CaTiF4 [No. 166] by r²SCAN+U => volume 12 Å³/atom